SevenNet-0 (machine-learned potential) predicts that tetragonal HfZr<sub>2</sub>SiO<sub>8</sub> [I-42m] has a volume of the conventional unit cell (24 atoms) of 261.8 Å³.
r2SCANh gives monoclinic NaCeP<sub>2</sub>Se<sub>6</sub> [P2<sub>1</sub>/c] a volume of the conventional unit cell (40 atoms) of 1047 Å³.
PET-OMAD-S (machine-learned potential) gives C15 LaPt<sub>2</sub> [Fd-3m] a volume of the conventional unit cell (24 atoms) of 470.4 Å³ and a volume per atom of 19.60 Å³.
r²SCAN predicts that monoclinic Au<sub>2</sub>AsPO<sub>8</sub> [C2] has a volume of the conventional unit cell of 353.5 Å³ and a number of formula units Z of 2.
r²SCAN predicts that tetragonal In<sub>3</sub>GaS<sub>4</sub> [I-42m] has a volume of the conventional unit cell of 393.2 Å³ and a number of atoms in the cell of 16.
PET-MAD-S 1.6 (machine-learned potential) predicts that tetragonal SrCa<sub>3</sub>Ag<sub>8</sub>Al<sub>8</sub> [I4mm] has a volume of the conventional unit cell of 842.2 Å³, a number of atoms in the cell of 40 and a volume per atom of 21.06 Å³.
PBEsol predicts that monoclinic MnFe<sub>4</sub>Pt<sub>5</sub> [P2/m] (remark: not the ground state) has a volume of the conventional unit cell of 135.7 Å³ and a number of atoms in the cell of 10.
r2SCAN+rVV10 gives La6NiSn2 [Fm-3m] a volume of the conventional unit cell (Z = 4) of 1095 Å³ and a volume per atom of 30.41 Å³.
PBEsol gives Y2FeAg [P4/mmm] a volume of the conventional unit cell (Z = 1) of 80.77 Å³ and a volume per atom of 20.19 Å³.
r²SCAN predicts that tetragonal Sr<sub>2</sub>AgZn<sub>7</sub> [P-4m2] has a volume of the conventional unit cell (Z = 1) of 204.3 Å³.
r²SCAN gives tetragonal TaNi<sub>6</sub>Si [P4/mmm] a volume of the conventional unit cell (8 atoms) of 89.97 Å³.
PET-OMat-S (machine-learned potential) predicts that Fe2P-type Co<sub>2</sub>P has a volume of the conventional unit cell of 96.59 Å³ and a number of formula units Z of 3.
r2SCAN+D4 gives orthorhombic CdSb [Pbca] a volume of the conventional unit cell of 464.5 Å³ and a number of atoms in the cell of 16.
HSE06 gives NaCrH4 [P21] a volume of the conventional unit cell (Z = 2) of 119.6 Å³.
PBEsol gives Hg2SSe [R3m] a volume of the conventional unit cell (hexagonal axes, 12 atoms) of 325.8 Å³.
PBEsol predicts that orthorhombic Ta<sub>2</sub>HfC<sub>3</sub> [Immm] has a volume of the conventional unit cell (Z = 2) of 135.7 Å³.
HSE06+D3 gives orthorhombic HSF [P2<sub>1</sub>2<sub>1</sub>2<sub>1</sub>] a volume of the conventional unit cell (Z = 4) of 161.0 Å³.
HSE06 predicts that rhombohedral SnGe<sub>3</sub>S<sub>2</sub>Se<sub>2</sub> [R3m] has a volume of the conventional unit cell (hexagonal axes, 24 atoms) of 560.6 Å³.
EAM (force field) gives MoPt2-type WPt<sub>2</sub> a volume of the conventional unit cell (Z = 2) of 96.46 Å³.
r2SCAN+SOC gives tetragonal BaCuSn<sub>3</sub> [I4mm] a volume of the conventional unit cell (10 atoms) of 268.9 Å³.
r²SCAN predicts that rhombohedral Ta<sub>3</sub>Ti<sub>3</sub>Ir<sub>2</sub> [R32] has a volume of the conventional unit cell (hexagonal axes) of 388.7 Å³ and a number of atoms in the cell of 24.
PET-OMAD-S+D3(BJ) (machine-learned potential) predicts that orthorhombic CaTiO3 [Pnma] has a volume of the conventional unit cell (Z = 4) of 215.5 Å³.
CHGNet 0.3.0 (machine-learned potential) predicts that orthorhombic CoAsS [Pmn2<sub>1</sub>] has a volume of the conventional unit cell (6 atoms) of 89.05 Å³ and a volume per atom of 14.84 Å³.
PET-OMAD-S (machine-learned potential) gives trigonal CdHg<sub>5</sub>Te<sub>6</sub> [P31m] a volume of the conventional unit cell (12 atoms) of 414.7 Å³ and a volume per atom of 34.55 Å³.
r²SCAN gives FrAgF5 [C2/m] a volume of the conventional unit cell of 260.1 Å³ and a number of formula units Z of 2.
PBEsol predicts that K2CuBiCl6 [Fm-3m] has a volume of the conventional unit cell (40 atoms) of 1103 Å³.
PBE gives rhombohedral SbAs [R3m] a volume of the conventional unit cell (hexagonal axes, Z = 3) of 160.8 Å³.
PBE predicts that MoNbCN [P4/mmm] has a volume of the conventional unit cell of 42.37 Å³ and a number of formula units Z of 1.
PBE predicts that Al2PSb [P-4m2] has a volume of the conventional unit cell of 100.6 Å³, a number of atoms in the cell of 4 and a volume per atom of 25.14 Å³.
r²SCAN gives GaY3N4 [Pm] a volume of the conventional unit cell of 127.6 Å³, a number of formula units Z of 1 and a volume per atom of 15.94 Å³.
r2SCAN+rVV10 predicts that monoclinic Ag<sub>2</sub>TeO<sub>2</sub> [P2<sub>1</sub>/c] has a volume of the conventional unit cell of 1270 Å³ and a number of atoms in the cell of 80.
PBEsol predicts that monoclinic In<sub>2</sub>AlGaS<sub>2</sub>TeSe [Pm] has a volume of the conventional unit cell (8 atoms) of 195.7 Å³ and a volume per atom of 24.47 Å³.